Calculated properties

Calculations on Cs3RbK2BiAs (P3m1, no. 156) with r2SCAN+D3(BJ) yield a theoretical band-gap energy of 0.30 eV. Calculations on C10H10I4N2Pt (C2/m, no. 12) with evGW0@r2SCAN yield a theoretical minimum direct band gap of 2.396 eV. With r2SCAN meta-GGA, we obtain for KTb2CuS4 (Cmcm, no. 63) (remark: without LO-TO splitting) a highest optical phonon frequency at Γ of 331 1/cm. Calculations on Sr2Au2NiO2Se2 (I4/mmm, no. 139) with r2SCAN meta-GGA (remark: doubtful) yield a max. atomic spin moment m_s of 1.447 μ_B.